DFT results

1. amorphous Si56Mg23Al13B8 oxide: r2SCAN+rVV10 (remark: a learned potential made the glass) mean bond length 1.740 angstrom, energy of formation from the elements -2.965 eV per atom